Computed values

With DFT-PBEsol, we obtain for AlSb in #216 (+1.5% uniaxial strain along [110]) a polycrystalline longitudinal sound velocity of 4.655 km/s, a transverse acoustic velocity vT in polycrystalline form of 2.630 km/s and an elastic-constant Debye temperature TD of 282.3 K. As measured, unstrained AlSb (F-43m) has a longitudinal speed of sound of 4.91 km/s, a transverse speed of sound of 2.84 km/s and a Debye temperature of 292 K (referred to 0 K). With DFT-PBEsol, we obtain for Na4H3Cl in Pm-3m a polycrystalline longitudinal sound velocity of 5.491 km/s, a transverse acoustic velocity vT in polycrystalline form of 3.328 km/s and an elastic-constant Debye temperature TD of 424.3 K. With PET-OMAD-S (machine-learned potential), we obtain for Heusler NbRu2Al a polycrystalline longitudinal sound velocity of 6.532 km/s, a transverse acoustic velocity vT in polycrystalline form of 3.674 km/s and an elastic-constant Debye temperature TD of 500.9 K. Calculations on BeHgS2 in #160 (+3.6% uniaxial strain along [0001]) with DFT-PBEsol yield a polycrystalline longitudinal sound velocity of 4.258 km/s, a transverse acoustic velocity vT in polycrystalline form of 2.290 km/s and an elastic-constant Debye temperature TD of 283.3 K. Calculations on rock-salt PbTe with GFN1-xTB (tight binding) yield a polycrystalline longitudinal sound velocity of 4.220 km/s, a transverse acoustic velocity vT in polycrystalline form of 2.326 km/s and an elastic-constant Debye temperature TD of 248.1 K. Experimentally, it has a longitudinal speed of sound of 2910 m/s (300 K, ultrasonic pulse-echo), a transverse speed of sound of 1600 m/s (NaCl type) and a Debye temperature of 125 K (cubic, single crystal). With SevenNet-0 (machine-learned potential), we obtain for Co2P in Fm-3m a polycrystalline longitudinal sound velocity of 6.222 km/s, a transverse acoustic velocity vT in polycrystalline form of 2.796 km/s and an elastic-constant Debye temperature TD of 415.6 K. Calculations on half-Heusler YNiBi with PET-OMAD-S (machine-learned potential) yield a polycrystalline longitudinal sound velocity of 4.179 km/s, a transverse acoustic velocity vT in polycrystalline form of 2.424 km/s and an elastic-constant Debye temperature TD of 286.9 K. With MACE-MPA-0+D3(BJ) (machine-learned potential), we obtain for NaCl-type SrS a polycrystalline longitudinal sound velocity of 5.203 km/s, a transverse acoustic velocity vT in polycrystalline form of 3.095 km/s and an elastic-constant Debye temperature TD of 340.8 K. Calculations on SiC in #156 with DFT-PBEsol yield a polycrystalline longitudinal sound velocity of 12.09 km/s, a transverse acoustic velocity vT in polycrystalline form of 7.607 km/s and an elastic-constant Debye temperature TD of 1144 K. Experiment gives SiC (phase not stated) a longitudinal speed of sound of 11.99 km/s (ceramic, armour-grade tile, density 3.152 g/cm3, ultrasonic), a transverse speed of sound of 7700 m/s (ceramic, hot-pressed) and a Debye temperature of 1200 K (298 K). With DFT-PBEsol, we obtain for ZrTi3C4 in Pm-3m a polycrystalline longitudinal sound velocity of 9.461 km/s, a transverse acoustic velocity vT in polycrystalline form of 5.722 km/s and an elastic-constant Debye temperature TD of 854.7 K. With DFT (LDA), we obtain for NaCl-type SrO a polycrystalline longitudinal sound velocity of 6.000 km/s, a transverse acoustic velocity vT in polycrystalline form of 3.483 km/s and an elastic-constant Debye temperature TD of 454.3 K. Measurements on it find a longitudinal speed of sound of 5.761 km/s (240 K, Hill average of single-crystal elastic constants), a transverse speed of sound of 3.43 km/s (300 K, Hill average of single-crystal elastic constants) and a Debye temperature of 438.5 K (rock salt, 296 K, from elastic constants, Hill average of single-crystal elastic constants, ultrasonic pulse). Calculations on zinc-blende GaAs in F-43m with PET-OMAD-S (machine-learned potential) yield a polycrystalline longitudinal sound velocity of 4.638 km/s, a transverse acoustic velocity vT in polycrystalline form of 2.664 km/s and an elastic-constant Debye temperature TD of 311.1 K. As measured, GaAs (F-43m) has a longitudinal speed of sound of 5.24 km/s, a transverse speed of sound of 3.35 km/s (300 K) and a Debye temperature of 355 K (zincblende).